Calculated properties

r²SCAN+U+rVV10 gives rhombohedral V3NaCl8 (R-3m) a N(EF) of 0.24 per eV per atom.
DFT (r2SCAN) gives hexagonal IrRuLuBa3O9 (P6_3mc) an effective hole mass parallel to the ab plane of 4.2 m_0 and a hole effective mass along the c axis of 23 m_0.
DFT (r2SCAN) gives orthorhombic Au6Pd5Fe (Immm) a magnitude of the spin contribution to the iron magnetic moment in the presence of SOC of 3.56 Bohr magnetons and a total ms (with SOC) of 4.05 μB per formula unit.
r²SCAN+rVV10 shifted to the HSE06 gap predicts that C18H20N2O6S2 (C2) has a refractive index extrapolated to infinite wavelength of 1.71, an ε∞ of 2.93, a refractive index at a wavelength of 589 nm of 1.74, a long-wavelength Δn of 0.154, a Δn(589 nm) of 0.171 and a V-number of 38.